## Ba6MgPd (space group Amm2, No. 38)
DFT-r2SCAN results
energy above hull: 51 meV/atom
cohesive energy: 2.40 eV/atom
states at Fermi level: 0.58 per eV per atom
unenhanced Sommerfeld coefficient: 11.04 mJ/(mol K²)
density: 3.78 g/cm³